Calculated properties

- hexagonal arsenic (As) (P6/mmm, #191): DFT (PBE) unit cell volume 20.06 Å³, number of atoms in the cell 1
- triclinic CaLa<sub>2</sub>RhS<sub>4</sub>O<sub>2</sub> (P-1, #2): SevenNet-0 (machine-learned potential) conventional cell volume (Z = 1) 195.6 Å³, volume per atom 19.56 Å³
- monoclinic Rb<sub>2</sub>VO<sub>3</sub>F (Cm, #8): DFT (r2SCAN) unit cell volume 235.3 Å³, number of atoms in the cell 14, volume per atom 16.81 Å³
- rhombohedral VCo<sub>2</sub>Si<sub>3</sub> (R3m, #160): DFT (PBEsol) cell volume (hexagonal axes) 230.0 Å³, number of atoms in the cell 18
- tetragonal Ti<sub>4</sub>NiAg (P4/mmm, #123): r2SCAN+rVV10 cell volume V 93.79 Å³, number of formula units Z 1
- trigonal LaAl<sub>2</sub>B<sub>2</sub> (P-3m1, #164): r2SCAN+D3(BJ) unit-cell volume 81.63 Å³, number of formula units Z 1, volume per atom 16.33 Å³
- orthorhombic BaYCuTe<sub>3</sub> (Cmcm, #63): DFT (r2SCAN) unit cell volume 757.0 Å³, number of atoms in the cell 24
- monoclinic Ba<sub>2</sub>N<sub>2</sub>Br (C2/c, #15): DFT (r2SCAN) unit cell volume (Z = 4) 500.2 Å³, volume per atom 25.01 Å³